First-principles data

| Formula | Space group | Theory | E above hull [meV per atom] | DOS at E_F [per eV per atom] | Band-structure Sommerfeld coefficient γ_band [mJ/(mol K²)] | ρ [g/cc] |
|---|---|---|---|---|---|---|
| HoVB4 | Pbam | r2SCAN meta-GGA | 0.0 | 0.17 | 2.34 | 7.26 |